Calculated properties

Q: What does r2SCAN+rVV10 give for SbBr3 in R-3?
A: The lowest optical vibration at Γ is 39 cm⁻¹, the highest vibration at Γ, with the longitudinal shift is 234 cm⁻¹ and the least principal static permittivity is 4.55.

Task: estimate the r2SCAN+rVV10 result for orthorhombic GaTeF in Pnnm.
Answer: lowest optical vibration at Γ 26 cm⁻¹ and highest vibration at Γ, with the longitudinal shift 609 cm⁻¹

Task: estimate the r2SCAN+rVV10 result for SiB2O5 in R32.
Answer: lowest optical vibration at Γ 44 cm⁻¹ and highest vibration at Γ, with the longitudinal shift 1558 cm⁻¹

Q: What does r2SCAN+rVV10 give for rhombohedral KBS2 in R-3c?
A: The lowest optical vibration at Γ is 39 cm⁻¹ and the highest vibration at Γ, with the longitudinal shift is 954 cm⁻¹.

Task: estimate the r2SCAN+rVV10 result for zinc-blende Ge0.5Si0.5.
Answer: lowest optical vibration at Γ 418 cm⁻¹ and highest vibration at Γ, with the longitudinal shift 418 cm⁻¹

Q: What does r2SCAN+rVV10 give for TlSeCN in P4/nmm?
A: The lowest optical vibration at Γ is 25 cm⁻¹ and the highest vibration at Γ, with the longitudinal shift is 2102 cm⁻¹.

Q: What does r2SCAN+rVV10 give for rock-salt PbPo?
A: The lowest optical vibration at Γ is 19 cm⁻¹ and the highest vibration at Γ, with the longitudinal shift is 93 cm⁻¹.

Task: estimate the DFT-r2SCAN result for hexagonal RhH2 in P6_3mc.
Answer: lowest optical vibration at Γ 56 cm⁻¹ and highest vibration at Γ, without the longitudinal shift 1229 cm⁻¹